According to r²SCAN, indium orthovanadate (Cmcm) (under biaxial strain of +0.75% in the (100) plane) has a theoretical direct band gap of 3.606 eV.

According to r²SCAN, Zr<sub>4</sub>NiGe (I422) has a minimum over directions of the phonon-limited resistivity ρ at 300 K (r2SCAN, with SOC correction if any) of 72.52 micro-ohm cm.

At the r²SCAN level, SrPd2Ga5 (Immm) shows an electronic DOS at the Fermi energy of 0.27 per eV per atom.

At the SevenNet-l3i5 (machine-learned potential) level, TlInZnSiTe<sub>4</sub> (I222) (+1.5% [100] uniaxial strain) shows an atomic volume of 32 Å3/atom.